Calculated properties

Task: estimate the r²SCAN result for HfNi2ZnSb2 [I-42d].
Answer: modulus of the nickel nuclear quadrupole coupling e²Qq/h 3.42 MHz, highest ν_NQR(Ni) 1.89 MHz, principal component of the electric field gradient at the zinc site 0.22 ×10²¹ V/m², (Vxx − Vyy)/Vzz at the Zn site 0.00, modulus of the zinc nuclear quadrupole coupling e²Qq/h 0.653 MHz and highest ν_NQR(Zn) 0.196 MHz

Task: estimate the r2SCAN+U result for K2CaCoF6 [P2/m, no. 10].
Answer: modulus of the cobalt nuclear quadrupole coupling e²Qq/h 95.6 MHz and highest ν_NQR(Co) 20.4 MHz